Computed values

1. Hf₂O(AsO₄)₂ [C2/m, no. 12]: r²SCAN average Bader volume of Hf 10.0 Å3, average Bader volume of As 7.7 Å3, average Bader volume of O 16.2 Å3